Computed values

Crystal & Space group & Functional & Remark & Result \\
\hline
Pd2Ni & P-3m1 & r2SCAN+rVV10 & other calculations of this phase find no net moment & net magnetic moment 1.67 μB/formula unit \\
tetragonal Cr$_4$Fe$_5$ & I4/mmm & DFT-PBEsol & another spin order may be lower & total magnetic moment 9.30 μB/formula unit \\